VW$_{2}$O$_{6}$ (P4$_{2}$/mnm, no. 136)
functional: r²SCAN+U
theoretical density: 8.52 g cm⁻³
formation energy with respect to competing phases: 8 meV atom⁻¹
density of states at the Fermi level: 0.18 per eV per atom